Simulation summary

Calculations on amorphous In68Sn21Zn11 oxide with r2SCAN with HSE06's shift (remark: a learned potential made the glass) yield a n at 633 nm of 2.137.
With r2SCAN with HSE06's shift, we obtain for amorphous Si₄₄C₂₆H₂₄O₆ (2.116 g/cc) (remark: a learned potential made the glass; this method failed a lab check: refractive index) a n at 633 nm of 2.421.
With r2SCAN with HSE06's shift, we obtain for amorphous 45.5ZnO-13.6Ga₂O₃-23.9SiO₂-17SnO₂ (mol%) (remark: a learned potential made the glass) a n at 633 nm of 1.837.
With r2SCAN with HSE06's shift, we obtain for amorphous Zn79Ga12In9 oxide (remark: a learned potential made the glass) a n at 633 nm of 2.057.
With r2SCAN with HSE06's shift, we obtain for amorphous Si₅₆H₄₄ (1.948 g/cc) (remark: a learned potential made the glass; this method failed a lab check: refractive index) a n at 633 nm of 3.211.
Calculations on amorphous Sn66Zn15Ga12Ge7 oxide with r2SCAN with HSE06's shift (remark: a learned potential made the glass) yield a n at 633 nm of 2.040.
Calculations on amorphous B37N32H31 at 2.405 g/cm³ with r2SCAN with HSE06's shift (remark: a learned potential made the glass; this method failed a lab check: refractive index) yield a n at 633 nm of 2.222.
With r2SCAN with HSE06's shift, we obtain for amorphous 52.8ZnO-25.8In₂O₃-21.4GeO₂ (mol%) (remark: a learned potential made the glass) a n at 633 nm of 2.029.